At the PET-OMat-S (machine-learned potential) level, Ru2Ir2Co (space group Immm) shows a frequency of the lowest Γ-point optical mode (negative values denote imaginary frequencies) of 108.0 1/cm.

According to PBEsol, Zn2Hg2SSe3 (space group P3m1) has a frequency of the lowest Γ-point optical mode (negative values denote imaginary frequencies) of 23.71 1/cm.

At the PBEsol level, Ta2AlC (space group R-3m) shows a frequency of the lowest Γ-point optical mode (negative values denote imaginary frequencies) of 122.8 1/cm.

According to LDA, trigonal KNaCu2Se2 (space group P-3m1) has a frequency of the lowest Γ-point optical mode (negative values denote imaginary frequencies) of 52.11 1/cm.

According to r2SCAN, tetragonal NbSiP (space group P4/nmm) has a frequency of the lowest Γ-point optical mode (negative values denote imaginary frequencies) of 107.6 1/cm.

At the PBEsol level, monoclinic Mg3Zn3SiO8 (space group C2/m) shows a frequency of the lowest Γ-point optical mode (negative values denote imaginary frequencies) of 90.43 1/cm, a mean electronic dielectric constant ε∞ of 3.780 and a mean long-wavelength refractive index of 1.944.

According to MACE-MPA-0 (machine-learned potential), rhombohedral RbLaTl2Br6 (space group R3) has a frequency of the lowest Γ-point optical mode (negative values denote imaginary frequencies) of 26.86 1/cm.

At the LDA level, WSi (space group P4/nmm) (-1% uniaxial strain along [100]) shows a frequency of the lowest Γ-point optical mode (negative values denote imaginary frequencies) of 171.7 1/cm.

At the rigid-ion Morse (force field) level, ilmenite-type magnesium metagermanate (space group R-3) (ε_biax = +3% in the (10-10) plane) shows a frequency of the lowest Γ-point optical mode (negative values denote imaginary frequencies) of 177.8 1/cm.

According to r2SCAN, Rb2NbSeCl5 (space group I4mm) (at 4 GPa) has a frequency of the lowest Γ-point optical mode (negative values denote imaginary frequencies) of 44.47 1/cm, a mean electronic dielectric constant ε∞ of 4.062 and a mean long-wavelength refractive index of 2.015.

According to PET-OMat-S (machine-learned potential), WMoTiC3 (space group P-6) has a frequency of the lowest Γ-point optical mode (negative values denote imaginary frequencies) of 175.3 1/cm.

At the PET-OMat-S (machine-learned potential) level, monoclinic Cu3Sn4 (space group C2/m) (strained +1.12% in shear between [100] and [010]) shows a frequency of the lowest Γ-point optical mode (negative values denote imaginary frequencies) of 49.68 1/cm.

At the HSE06 level, tetragonal MgTi2Au3 (space group P4/mmm) shows a frequency of the lowest Γ-point optical mode (negative values denote imaginary frequencies) of 57.90 1/cm.

At the r2SCAN level, rhombohedral LaGaSe2 (space group R-3m) shows a frequency of the lowest Γ-point optical mode (negative values denote imaginary frequencies) of 31.29 1/cm.

At the PET-OMAD-S (machine-learned potential) level, tetragonal Y2NBi (space group P4/nmm) (ε_biax = -2% in the (110) plane) shows a frequency of the lowest Γ-point optical mode (negative values denote imaginary frequencies) of 50.76 1/cm.

According to r2SCAN, tetragonal BAl4As4Sb (space group I-4m2) (strained +3% in shear between [100] and [001]) has a frequency of the lowest Γ-point optical mode (negative values denote imaginary frequencies) of 61.66 1/cm.

According to PBEsol, tetragonal Cu3Ga (space group I4/mmm) has a frequency of the lowest Γ-point optical mode (negative values denote imaginary frequencies) of 145.0 1/cm.

According to EAM (force field), orthorhombic TaPt2Cu (space group Pmmm) has a frequency of the lowest Γ-point optical mode (negative values denote imaginary frequencies) of 37.94 1/cm.

According to optB88-vdW, tetragonal SrMg2Bi2 (space group I4/mmm) (ε_biax = +2% in the (001) plane) has a frequency of the lowest Γ-point optical mode (negative values denote imaginary frequencies) of 44.38 1/cm.

According to PBEsol, monoclinic MgRuSn2O6 (space group C2/m) has a frequency of the lowest Γ-point optical mode (negative values denote imaginary frequencies) of -69.31 1/cm.

At the PBEsol level, antifluorite lithium telluride shows a frequency of the lowest Γ-point optical mode (negative values denote imaginary frequencies) of 259.0 1/cm, a mean electronic dielectric constant ε∞ of 5.069, a mean long-wavelength refractive index of 2.251 and a linear birefringence (e-ray index minus o-ray index) of 0.000.

At the PBEsol level, rhombohedral BaZn3Si (space group R3m) shows a frequency of the lowest Γ-point optical mode (negative values denote imaginary frequencies) of 32.00 1/cm.

As measured, unstrained LiTaO3 (R3c) has an electronic permittivity of 4.527 (single crystal, along c, 300 K, polarized infrared reflectivity) and a refractive index of 2.175 (single crystal, at 589 nm). At the r2SCAN level, ferroelectric lithium tantalate (space group R3c) (ε_biax = -0.8% in the (10-10) plane) shows a frequency of the lowest Γ-point optical mode (negative values denote imaginary frequencies) of 145.4 1/cm, a mean electronic dielectric constant ε∞ of 4.646 and a mean long-wavelength refractive index of 2.155.

According to PET-OMat-S (machine-learned potential), orthorhombic V2CuRuNi2Ga2 (space group C222) has a frequency of the lowest Γ-point optical mode (negative values denote imaginary frequencies) of 77.02 1/cm.

At the PBEsol level, orthorhombic TiRh5 (space group Cmmm) shows a frequency of the lowest Γ-point optical mode (negative values denote imaginary frequencies) of 143.8 1/cm.

At the r2SCAN level, orthorhombic strontium zinc oxide (space group Pnma) (pressurized to 8 GPa) shows a frequency of the lowest Γ-point optical mode (negative values denote imaginary frequencies) of 35.54 1/cm.

According to HSE06, cubic ScCdPd4 (space group F-43m) (at the lattice parameters of ScCdNi4) has a frequency of the lowest Γ-point optical mode (negative values denote imaginary frequencies) of -85.60 1/cm.

According to r2SCAN, rhombohedral Cd3Zn2S5 (space group R3m) has a frequency of the lowest Γ-point optical mode (negative values denote imaginary frequencies) of 30.44 1/cm, a mean electronic dielectric constant ε∞ of 5.513 and a mean long-wavelength refractive index of 2.348.

According to GFN1-xTB (tight binding), rhombohedral InGa3AlN5 (space group R3m) (ε_biax = +1.6% in the (0001) plane) has a frequency of the lowest Γ-point optical mode (negative values denote imaginary frequencies) of 53.59 1/cm.

According to PBEsol, tetragonal BaLiMg2 (space group P4/mmm) has a frequency of the lowest Γ-point optical mode (negative values denote imaginary frequencies) of -72.09 1/cm.

According to LDA, tetragonal CdAg2SnTe4 (space group I-42m) has a frequency of the lowest Γ-point optical mode (negative values denote imaginary frequencies) of 29.68 1/cm.

At the HSE06+D3 level, monoclinic HgPtCl6 (space group C2/m) (uniaxial [001] strain of +3%) shows a frequency of the lowest Γ-point optical mode (negative values denote imaginary frequencies) of 21.53 1/cm.